Simulation summary

According to r2SCAN, Sr2HfGeO6 in P4/mmm has an elastic constant (C11) of 345 GPa, an elastic constant (C12) of 90.1 GPa, an elastic constant (C13) of 92.4 GPa, an elastic constant (C33) of 362 GPa, an elastic constant (C44) of 109 GPa and an elastic constant (C66) of 109 GPa. According to rVV10, a nanosheet of O3-NiO2 (3 ML) has a cleavage energy of 0.45 J/m². According to r2SCAN+rVV10, MgInAlSe4 in I-4 has a rms displacement at 298 K (Mg, c) of 0.135 Å, a rms displacement at 298 K (Mg, perpendicular to c) of 0.120 Å, a rms displacement at 298 K (In, c) of 0.120 Å, a rms displacement at 298 K (In, perpendicular to c) of 0.113 Å, a rms displacement at 298 K (Al, c) of 0.105 Å and a rms displacement at 298 K (Al, perpendicular to c) of 0.119 Å. According to r2SCAN+rVV10 with HSE06 band edges, v_K in KLi2AsSe4 in I-42m (remark: further charges may be stable) has a zero phonon line (electron capture at charge 0) of 1.13 eV, a relaxation energy (electron capture at charge 0) of 0.57 eV, a mean phonon energy (electron capture at charge 0) of 23 meV, a lower bound on the Huang Rhys factor (electron capture at charge 0) of 25.0, a classical barrier to nonradiative capture (electron capture at charge 0) of 0.14 eV and an emission peak if radiative (electron capture at charge 0) of 0.57 eV.